According to PET-MAD-S 1.6 (machine-learned potential), Pt$_4$YLaGe$_4$ [P4mm, tetragonal] has a cell volume V (10 atoms) of 189.6 Å³.